Calculated properties

formula & symmetry & system & functional & isomer shift δ at the Os site referred to the iridium-189 source [mm/s] \\
\hline
OsFrF$_6$ & No. 148 & 189Os Mössbauer spectrum & r2SCAN & 0.20 \\
OsHo$_2$Ge$_2$ & No. 12 & 189Os Mössbauer spectrum & r2SCAN & 0.29 \\
OsCuF$_7$ & No. 74 & 189Os Mössbauer spectrum & r2SCAN & 0.31 \\
OsFeTe$_4$ & No. 10 & 189Os Mössbauer spectrum & r2SCAN & 0.89 \\
Os$_3$Pu$_2$Si & No. 166 & 189Os Mössbauer spectrum & r2SCAN & -0.84 \\
Ra$_2$OsO$_6$H & No. 8 & 189Os Mössbauer spectrum & r2SCAN & -2.02 \\
OsInLi$_4$O$_6$ & No. 5 & 189Os Mössbauer spectrum & r2SCAN & -0.21 \\